Computed values

PET-OMat-S (machine-learned potential) run on Mn2W7 (P-3m1) finished: unit-cell volume = 135.8 Å³, number of formula units Z = 1, volume per atom = 15.08 Å³
r²SCAN run on SrAuSb (P6_3/mmc) finished: unit cell volume (6 atoms) = 169.6 Å³
PET-OMat-S (machine-learned potential) run on Y2Fe2BC (Imma) finished: volume of the unit cell (24 atoms) = 372.7 Å³
r²SCAN+rVV10 run on LaFeSi (P4/nmm) finished: cell volume V (6 atoms) = 122.0 Å³, volume per atom = 20.34 Å³
r²SCAN run on beta-PdH finished: conventional cell volume (Z = 4) = 68.96 Å³, volume per atom = 8.620 Å³
r²SCAN run on Hf2Si3As (Cmcm) finished: unit cell volume = 406.8 Å³, number of formula units Z = 4
r²SCAN+rVV10 run on CrN2H2 (P63/mmc) finished: conventional cell volume (10 atoms) = 71.20 Å³, volume per atom = 7.120 Å³
GGA-PBE run on Al2PSb (P-4m2) finished: unit cell volume (4 atoms) = 100.7 Å³
r²SCAN+rVV10 run on RbCd4AsP2 (R-3m) finished: unit cell volume (hexagonal axes) = 612.2 Å³, number of formula units Z = 3
HSE12 run on Y2PdMn3In4 (P-4m2) finished: unit cell volume (Z = 1) = 228.6 Å³, volume per atom = 22.86 Å³
r²SCANh run on MgZn2Be2Se5 (P1) finished: unit cell volume (Z = 1) = 209.1 Å³
r²SCAN run on FeSb2 (Pnnm) finished: unit-cell volume (Z = 2) = 126.3 Å³
optB86b-vdW run on alpha-Na3SbS4 finished: cell volume = 365.8 Å³, number of formula units Z = 2
GGA-PBEsol run on lonsdaleite-type Sn finished: volume of the unit cell (4 atoms) = 138.5 Å³
GGA-PBEsol run on Pt8GeSi7 (Pm) finished: unit-cell volume (16 atoms) = 240.9 Å³
r²SCAN+SOC run on D022 TaNi3 finished: cell volume (8 atoms) = 95.99 Å³, volume per atom = 12.00 Å³
GGA-PBEsol run on Ca4Bi6O13 (Amm2) finished: conventional cell volume = 735.6 Å³, number of atoms in the cell = 46, volume per atom = 15.99 Å³
r²SCAN run on Cs2TeO3 (P321) finished: volume of the unit cell (12 atoms) = 319.7 Å³
r²SCAN+rVV10 run on Ta4W (R-3m) finished: cell volume V (hexagonal axes) = 260.9 Å³, number of formula units Z = 3
MACE-MPA-0 (machine-learned potential) run on KMnF2Cl2 (P4/mmm) finished: unit cell volume = 131.5 Å³, number of formula units Z = 1
r²SCAN+rVV10 run on TaPb7S2 (P-3m1) finished: unit cell volume = 534.8 Å³, number of atoms in the cell = 20
r²SCAN run on ThUAs2 (P4/mmm) finished: unit-cell volume (4 atoms) = 107.2 Å³
LDA run on TiMo3 (P4/mmm) finished: unit-cell volume (4 atoms) = 59.94 Å³, volume per atom = 14.98 Å³
optB86b-vdW run on SbI5Cl4 (P1) finished: unit-cell volume (Z = 1) = 360.0 Å³